At the HSE06 level, ordered PbSe0.25S0.75 (space group Cmmm, #65) shows a calculated minimum direct energy gap of 0.71 eV, a calculated Eg^SOC of 0.19 eV and a calculated lowest direct energy gap with spin–orbit effects of 0.19 eV. According to r2SCAN+rVV10 with HSE06 band edges, a Te-on-Cd antisite in HgCd2Te3 (space group Cmc21, #36) has an E_ZPL (electron capture, initial charge +1) of 0.86 eV, a structural relaxation energy after a defect of charge +1 captures an electron of 0.57 eV, a mean phonon energy ħω for electron capture at q = +1 of 10 meV, a HR factor S, lower limit (e⁻ capture, charge state +1) of 57.6 and a classical activation energy for non-radiative electron capture by a centre of charge +1 of 0.04 eV. At the HSE06 level, huntite-type gadolinium ferroborate shows an electronic part of the relative permittivity (εel) of 3.87, an index of refraction (n) of 1.97, a refractive index anisotropy (Δn) of 0.081, a sub-bandgap reflectance of 0.106 and an electronic polarizability volume of 23.5 Å³ per formula unit. At the r2SCAN with HSE06 band edges level, a Mg atom occupying an Al lattice site in ordered In0.5Al0.5P (space group P-4m2, #115) (under the most favorable growth conditions for the defect) shows a ΔEf(q = 0) with the Fermi energy at the VBM of 1.30 eV and a ΔEf(q = -1) with the Fermi energy at the VBM of 1.37 eV. According to r2SCAN+rVV10, In2Ge2O7(010) grown on MgPdF6(21-3-2) has a work of separation W_sep of 0.602 J/m², a minimum atom–atom distance between film and substrate of 1.99 Å and an interfacial dipole energy of -0.766 eV. At the HSE06 level, AgScSe2(10-10) surface (space group P-3m1, #164) (outermost layer Se, subsurface AgSc, from the bulk band edges) shows a valence band maximum below the vacuum level of 5.9 eV. According to r2SCAN+rVV10, W4Mo3 (space group R-3m) has a mean atomic volume of 16 Å^3/atom. At the r²SCAN level, Ni5Pt6Zn (space group Immm, #71) shows a net magnetic moment μ of 0.5 Bohr magnetons per atom. According to r2SCAN+rVV10, Ba2AgGaSe5 (space group Cmc21, #36) has a mean atoms-in-molecules (AIM) charge on Ag of 0.29 e, a mean atoms-in-molecules (AIM) charge on Ba of 1.44 e, a mean atoms-in-molecules (AIM) charge on Ga of 1.02 e and a mean atoms-in-molecules (AIM) charge on Se of -0.84 e. According to r²SCAN, Mg5CdTe3Se3 (space group Pmm2, #25) (remark: doubtful: the gap is so narrow that the bands may be inverted) has an effective mass of electrons of 0.25 m0. According to r²SCAN, BaHgSe2 (space group Pmc21, #26) has an optical dielectric constant calculated with r2SCAN of 7.03. At the HSE06 level, La2YScSe6 (space group P21/c) shows a calculated minimum direct energy gap of 2.49 eV and a calculated Eg^SOC of 2.40 eV. According to r2SCAN with HSE06 band edges, an Y vacancy defect in YScO2Se (space group P21/m, #11) (remark: further charges may be stable) has a luminescence band width at 300 K for capture of an electron by the defect with charge -2 of 0.47 eV. At the r2SCAN+rVV10 level, C12H20N14Ni (space group P-1, #2) shows an incompressibility of 20 GPa. At the r2SCAN+rVV10 level, neptunium-237 Mössbauer spectra of Rb3Np2PuSe6 (space group C2/m, #12) shows an isomer shift (IS) at the Np site relative to NpAl2 of 24 mm/s. According to GGA-PBEsol, a (11-20) slab of KBrF6 (potassium hexafluorobromate(V)) (space group R-3m, #166) (3.8-Å-thick slab) has a γ_surf of 0.1 J/m². At the r²SCAN level, Fe6BP (space group C2, #5) shows an EFG Vzz (B) of 0.45 ×10²¹ V/m², an asymmetry parameter of the electric field gradient at B of 0.41, a B quadrupolar coupling constant CQ (absolute value) of 0.437 MHz, a highest nuclear quadrupole resonance frequency of boron of 0.225 MHz, an EFG Vzz (P) of 1.77 ×10²¹ V/m² and an asymmetry parameter of the electric field gradient at P of 0.67. According to r2SCAN with HSE06 band edges, a Ti atom occupying a Ta lattice site in M'-yttrium orthotantalate (remark: further charges may be stable) has a number of unpaired electrons per defect of charge +1 of 0.00, a number of unpaired electrons per defect of charge -1 of 0.00 and a number of unpaired electrons per defect of charge -2 of 1. According to HSE06 + SOC, ordered SnSe0.2S0.8 (space group C2/m, #12) has a Seebeck coefficient α without doping (third most conductive axis, T = 300 K) of -41 μV K⁻¹, a Seebeck coefficient α without doping (third most conductive axis, T = 600 K) of -27 μV K⁻¹ and a Seebeck coefficient α without doping (third most conductive axis, T = 900 K) of -17 μV K⁻¹. At the r2SCAN+rVV10 level, CuC4N2H4Cl2 (space group C2/m, #12) shows a shear modulus of 15.0 GPa, an elastic modulus of 38.3 GPa, a Poisson's ratio σ of 0.27, a mass per unit volume of 2.44 g cm⁻³, a bulk modulus of 21.9 GPa and a universal elastic anisotropy index of 4.1. At the r2SCAN with HSE06 band edges level, a Zr atom occupying a Sc lattice site in ScAlTeO6 (space group P-31c, #163) (under the most favorable growth conditions for the defect) shows a ΔEf(q = +1) with the Fermi energy at the VBM of -2.43 eV and a ΔEf(q = -1) with the Fermi energy at the VBM of 5.97 eV. At the r²SCAN level, CaPt2AlSi (space group I-4m2, #119) shows a volume-normalized absorption cross section of a small nanosphere in water (400–700 nm) of 28 μm²/μm³ and a volume-normalized absorption cross section of a small nanosphere in water (700–1350 nm) of 3.6 μm²/μm³. According to B1WC, ZnInAsS (space group R3m) has a calculated E_gap of 0.9 eV. At the r²SCAN level, Cs11BaYZr5As12 (space group P1, #1) shows an energy relative to the most stable decomposition products of 31 meV per atom and an E_coh of 3.48 eV per atom. According to r²SCAN, Sc3Cu3Ga8 (space group Immm) has a R(450 nm) of 57 %, a R(550 nm) of 59 %, a R(633 nm) of 58 % and a R(650 nm) of 59 %. According to r2SCAN+rVV10, La8GaSb5 (space group I-4, #82) has an enthalpy of formation of -1.2 eV per atom. At the r2SCAN and r2SCAN+rVV10 level, ordered Bi2Te1.5Se1.5 (space group Cm, #8) shows a max. polar LO freq. of 165 1/cm. According to r2SCAN+U shifted to the HSE06 gap, KFeGe2O6 (space group C2/c, #15) has a direct optical absorption onset E_onset at 1 μm⁻¹ of 4.26 eV, a calculated absorption onset relative to the band gap of 0.06 eV, a direct optical absorption onset E_onset at 10 μm⁻¹ of 4.46 eV, an α at 589 nm (direct transitions only) of 0.00 per μm and an ideal solar conversion efficiency of a 0.5 micron thick PV cell without phonon-assisted absorption of 0.0 %. At the r2SCAN with HSE06 band edges level, Ga vacancy in In3GaN4 (space group Cm) (in equilibrium with the phases into which the crystal would decompose) shows a ΔEf(q = +3) with the Fermi energy at the VBM of 2.35 eV, a ΔEf(q = +2) with the Fermi energy at the VBM of 3.07 eV, a ΔEf(q = +1) with the Fermi energy at the VBM of 3.51 eV and a ΔEf(q = 0) with the Fermi energy at the VBM of 4.51 eV. According to r2SCAN+rVV10 with HSE06 band edges, tetragonal ZrO2(100) with a CdP2(100) overlayer has a valence band lineup (CdP2 measured from ZrO2) of 2.73 eV and a conduction band lineup (CdP2 measured from ZrO2) of -0.85 eV. According to HSE06, a pair made of a Ca atom occupying a Zr lattice site and a Mg atom occupying a Zr lattice site in monoclinic zirconium oxide (space group P21/c, #14) (remark: the host may rearrange around Ca_Zr–Mg_Zr(-1); the host may rearrange around Ca_Zr–Mg_Zr(-2)) has a double acceptor level (-2/-1) above Ev of 1.31 eV and a double acceptor level (-2/-1) below Ec of 3.90 eV. According to r2SCAN+rVV10 with HSE06 band edges, Fm-3m LaBi(100) on P-3m1 BaMg2Sb2(10-11) (remark: this method failed a lab check: a barrier's change between two metals on one substrate) has an n-type barrier height of 0.745 eV and a p-type barrier height of 0.421 eV.